DFT results

formula & symmetry & system & functional & remark & result \\
\hline
RbB5O6(OH)4·2H2O & Aea2 & - & r2SCAN+rVV10 & - & O 2p PDOS per atom integrated over occupied states 4.9; band center ε_2p − E$_{VBM}$ of occupied O states -2.75 eV \\
Sr6Se5S & C2/m & at 300 K & r2SCAN+rVV10 & - & κ$_L$ 9.1 W/m·K; lattice thermal conductivity κ$_l$ in the absence of isotopic disorder 9.3 W/m·K; lattice thermal conductivity at a crystallite size of 100 nm 5.7 W/m·K; phonon thermal diffusivity D$_{ph}$ 6.8 mm²/s; volumetric heat capacity at constant volume 1.34 MJ/(m³ K); heat-capacity-weighted anharmonic phonon linewidth as a percentage of frequency 0.80 \\
MnS2O6F2 & P-3 & - & r2SCAN+U+rVV10 & - & compression modulus 20 GPa \\
orthorhombic HgZn$_3$Te$_4$ & Pmn2$_1$ & Zn self-interstitial & r2SCAN+rVV10 with HSE06 band edges & further charges may be stable & emission bandwidth at 300 K for electron capture by a center of charge +1 0.21 eV \\
RbK2FeF6 & P21/c & - & r2SCAN meta-GGA & - & net magnetization 0.50 μ_B/atom \\
monoclinic Rb$_3$Ce$_2$PaTe$_6$ & C2/m & - & r2SCAN+rVV10 & - & magnitude of m$_s$(Ce) with SOC 1.15 μB; magnitude of m$_s$(Pa) with SOC 1.31 μB; net μ$_{spin}$ (SOC) 3.88 μB per formula unit \\
Sn$_{0.65}$Zn$_{0.25}$Ga$_{0.1}$O$_{1.7}$ glass & - & - & r2SCAN+rVV10 & a learned potential made the glass & Cahill-Pohl minimum thermal conductivity at 300 K 0.99 W/m·K; high-T Cahill-Watson-Pohl minimum thermal conductivity 1.1 W/m·K; speed of sound (longitudinal) 5.31 km s⁻¹; transverse elastic wave velocity 2.76 km s⁻¹ \\
orthorhombic Sr$_4$SbAsN & Cmcm & - & r2SCAN+rVV10 & - & Bader volume averaged over Sr sites 20.3 Å^3; Bader volume averaged over Sb sites 55.5 Å^3; Bader volume averaged over As sites 50.0 Å^3; Bader volume averaged over N sites 18.8 Å^3 \\